HSE06 with r2SCAN's spin-orbit shift predicts that PtSSe on HfS2 has a calculated band gap of the bottom layer of 2.007 eV and a calculated band gap of the top layer of 2.111 eV.
DFT-r2SCAN predicts that trigonal BaPtRhO6 (barium platinum rhodium oxide) (P312) has a bulk modulus B0 of 98 GPa.
DFT-HSE06 gives monoclinic InSeF (C2/m) an optical dielectric constant of 4.81, a refractive index (RI) of 2.19, a birefringence Δn of 0.356, a sub-bandgap reflectance of 0.140 and an electronic dipole polarizability of 8.45 Å³ per formula unit.
DFT-r2SCAN predicts that tetragonal intermetallic CrNi2Pt9 (P4/mmm) has an average Bader volume per Cr atom of 9.3 Å3, an average Bader volume per Ni atom of 9.9 Å3 and an average Bader volume per Pt atom of 16.0 Å3.
HSE06 with spin–orbit coupling gives orthorhombic CuInTiS4 (copper indium titanium sulfide) (Imma) an intrinsic thermopower at 300 K of 42 μV/K, an intrinsic thermopower at 600 K of -26 μV/K and an intrinsic thermopower at 900 K of -25 μV/K.
DFT-r2SCAN gives Y2NiRu (P4/mmm) a volume of 19.4 A^3/atom.
DFT-r2SCAN predicts that tetragonal intermetallic Au2HfIn (P4/mmm) has a density of electronic states at εF of 0.42 per eV per atom.
N12 gives CaAuMnSi2 (I-4m2) a bulk modulus B0 of 91 GPa.
r2SCAN+rVV10 predicts that monoclinic K4CuAgSb2 (potassium copper silver antimonide) (C2/m) has a C44 of 8.0 GPa, a C55 of 21.6 GPa, a C66 of 3.8 GPa, a C15 of 0.2 GPa, a C25 of -0.4 GPa and a C35 of -1.3 GPa.
SevenNet-l3i5 (machine-learned potential) predicts that trigonal intermetallic AgNi3Au3In3 (P3m1) has a G_VRH of 17.49 GPa, a Hill-averaged Young's modulus of 49.53 GPa, an elastic modulus C11 of 122.5 GPa, an elastic modulus C12 of 95.70 GPa, an elastic modulus C13 of 72.80 GPa and an elastic modulus C33 of 152.5 GPa.
DFT (LDA) gives cubic intermetallic CuGa7 (Fm-3m) (on the lattice of AgGa7) a density of states within about 0.2 eV of the Fermi energy of 0.331 states/eV per atom.
MACE-MPA-0 (machine-learned potential) gives monoclinic CsAgCdO2 (cesium silver cadmium oxide) (C2/m) a frequency of the lowest Γ-point optical mode (negative values denote imaginary frequencies) of 30.47 cm-1.